[r2SCAN+rVV10] C₁₇H₁₃CuIN₃S [P1̄]: minimum N–H interatomic distance = 1.03 angstrom, minimum H–C interatomic distance = 1.08 angstrom, minimum N–C interatomic distance = 1.33 angstrom, first-neighbor distance r(C–C) = 1.36 angstrom, minimum C–S interatomic distance = 1.71 angstrom, minimum N–Cu interatomic distance = 2.05 angstrom
[r2SCAN] Mg₄Al₃ [P6/mmm]: first-neighbor distance r(Al–Al) = 2.68 angstrom, first-neighbor distance r(Mg–Mg) = 2.77 angstrom
[r2SCAN] LaAg₂Al [Pnma]: minimum Ag–Al interatomic distance = 2.67 angstrom, minimum La–Ag interatomic distance = 3.16 angstrom
[r2SCAN+rVV10] RbZnSb [P6̄m2]: minimum Zn–Sb interatomic distance = 2.61 angstrom, minimum Rb–Zn interatomic distance = 3.82 angstrom
[r2SCAN] RaGdSi₄N₇ [P6₃mc]: minimum Si–N interatomic distance = 1.71 angstrom, minimum Gd–N interatomic distance = 2.36 angstrom, minimum Ra–N interatomic distance = 3.02 angstrom
[r2SCAN] KAsBrF₃ [P1̄]: minimum As–F interatomic distance = 1.76 angstrom, minimum K–F interatomic distance = 2.75 angstrom, minimum As–Br interatomic distance = 2.97 angstrom
[r2SCAN+rVV10] SrCa₂As₂ [P3̄m1]: minimum Ca–As interatomic distance = 2.89 angstrom, minimum Sr–As interatomic distance = 3.32 angstrom
[r2SCAN+U] LiCuPdF₆ [Pc]: minimum Cu–F interatomic distance = 1.90 angstrom, minimum Li–F interatomic distance = 1.93 angstrom, minimum Pd–F interatomic distance = 1.93 angstrom
[r2SCAN] Ce₂Rh₃Sn₅ [Cmc2₁]: minimum Rh–Sn interatomic distance = 2.65 angstrom, minimum Ce–Rh interatomic distance = 2.75 angstrom, minimum Ce–Sn interatomic distance = 3.21 angstrom
[r2SCAN] Rb₆Si₁₀O₂₃ [P6̄2m]: minimum Si–O interatomic distance = 1.56 angstrom, minimum Rb–O interatomic distance = 2.96 angstrom
[r2SCAN+rVV10] Rb₃ScTh₂Te₆ [C2/m]: minimum Sc–Te interatomic distance = 3.01 angstrom, minimum Th–Te interatomic distance = 3.16 angstrom, minimum Rb–Te interatomic distance = 3.55 angstrom
[r2SCAN] Zn₆InGa₂ [P4/mmm]: first-neighbor distance r(Ga–Ga) = 2.57 angstrom, minimum Zn–Ga interatomic distance = 2.61 angstrom, first-neighbor distance r(Zn–Zn) = 2.70 angstrom, minimum In–Ga interatomic distance = 3.08 angstrom
[r2SCAN] LiPbInO₄ [Imma]: minimum Li–O interatomic distance = 2.13 angstrom, minimum Pb–O interatomic distance = 2.17 angstrom, minimum In–O interatomic distance = 2.19 angstrom
[r2SCAN+U+rVV10] CsHg2MnCl8 [P-1]: minimum Mn–Cl interatomic distance = 2.27 angstrom, minimum Hg–Cl interatomic distance = 2.33 angstrom, minimum Cs–Cl interatomic distance = 3.38 angstrom
[r2SCAN+rVV10] Ba₂Cd₂O₂SeS [P3m1]: minimum Cd–O interatomic distance = 2.12 angstrom, minimum Ba–O interatomic distance = 2.55 angstrom, minimum Cd–S interatomic distance = 2.60 angstrom, minimum Cd–Se interatomic distance = 2.66 angstrom
[r2SCAN] Y₃Al₄Sn₂ [C2/m]: first-neighbor distance r(Al–Al) = 2.46 angstrom, minimum Al–Sn interatomic distance = 2.62 angstrom, minimum Y–Al interatomic distance = 3.16 angstrom
[r2SCAN+U+rVV10] MnScInBr₆ [P312]: minimum Sc–Br interatomic distance = 2.65 angstrom, minimum Mn–Br interatomic distance = 2.69 angstrom, minimum In–Br interatomic distance = 3.21 angstrom
[r2SCAN+U+rVV10] Ag₃WBr₂Cl₆ [C2/m]: minimum W–Cl interatomic distance = 2.37 angstrom, minimum Ag–Br interatomic distance = 2.63 angstrom
[r2SCAN] CaY₃Ru [P2₁/m]: minimum Y–Ru interatomic distance = 2.83 angstrom, minimum Ca–Y interatomic distance = 3.61 angstrom
[r2SCAN] YScCu [P-62m]: minimum Sc–Cu interatomic distance = 2.60 angstrom, minimum Y–Cu interatomic distance = 2.81 angstrom
[r2SCAN+U] SrFe₃(PO₄)₃ [Imma]: minimum P–O interatomic distance = 1.52 angstrom, minimum Fe–O interatomic distance = 1.97 angstrom, minimum Sr–O interatomic distance = 2.65 angstrom
[r2SCAN] bismuth cuprate [I4/mmm]: minimum Cu–O interatomic distance = 1.96 angstrom, minimum Bi–O interatomic distance = 2.34 angstrom
[r2SCAN] Sr₂PtIn₆ [P3̄m1]: minimum Pt–In interatomic distance = 2.77 angstrom, minimum Sr–In interatomic distance = 3.43 angstrom
[r2SCAN] Nb₃Se₄ [C2/m]: minimum Nb–Se interatomic distance = 2.57 angstrom